Computed values

Calculations on Ca2Ni2Zn3 (space group C2/m) with r²SCAN yield a volume-normalized absorption cross section of a small nanosphere in water (400–700 nm) of 23 μm²/μm³ and a volume-normalized absorption cross section of a small nanosphere in water (700–1350 nm) of 6.3 μm²/μm³. Calculations on MgPdSi2 (space group P2_1/m) with r²SCAN yield a volume-normalized absorption cross section of a small nanosphere in water (400–700 nm) of 14 μm²/μm³ and a volume-normalized absorption cross section of a small nanosphere in water (700–1350 nm) of 6.6 μm²/μm³. Calculations on YRh3Sn2 (space group P6/mmm) with r²SCAN yield a volume-normalized absorption cross section of a small nanosphere in water (400–700 nm) of 22 μm²/μm³ and a volume-normalized absorption cross section of a small nanosphere in water (700–1350 nm) of 3.6 μm²/μm³. With r²SCAN, we obtain for UMn2Ge2 (space group I4/mmm) a volume-normalized absorption cross section of a small nanosphere in water (400–700 nm) of 14 μm²/μm³ and a volume-normalized absorption cross section of a small nanosphere in water (700–1350 nm) of 5.3 μm²/μm³. Calculations on Sn2BiAs (space group R-3m) with r2SCAN+rVV10 yield a volume-normalized absorption cross section of a small nanosphere in water (400–700 nm) of 5.9 μm²/μm³ and a volume-normalized absorption cross section of a small nanosphere in water (700–1350 nm) of 1.4 μm²/μm³. Calculations on LaCrFeC2 (space group I-4m2) with r²SCAN yield a volume-normalized absorption cross section of a small nanosphere in water (400–700 nm) of 19 μm²/μm³ and a volume-normalized absorption cross section of a small nanosphere in water (700–1350 nm) of 5.7 μm²/μm³. With r²SCAN, we obtain for La2Pt3Ga6 (space group P-62m) a volume-normalized absorption cross section of a small nanosphere in water (400–700 nm) of 21 μm²/μm³ and a volume-normalized absorption cross section of a small nanosphere in water (700–1350 nm) of 4.7 μm²/μm³. With r²SCAN, we obtain for Ti3NbC (space group C2/m) a volume-normalized absorption cross section of a small nanosphere in water (400–700 nm) of 14 μm²/μm³ and a volume-normalized absorption cross section of a small nanosphere in water (700–1350 nm) of 4.7 μm²/μm³.